First-principles data

rhombohedral ZrVC (R3m, #160) | r²SCAN | unit cell volume (hexagonal axes, Z = 3): 124.8 Å³